With r2SCAN+rVV10 with HSE06 band edges, we obtain for interstitial Li in antifluorite K2PtCl6 (Fm-3m) (remark: further charges may be stable) a N$_{unpaired}$ (q = +1) of 0.00 and a N$_{unpaired}$ (q = 0) of 1.